{"formula": "Cs3SnGe2Cl9", "sg": "P-3m1, #164", "xc": "r2SCAN+rVV10", "computed least direct gap with spin-orbit coupling [eV]": 0.61}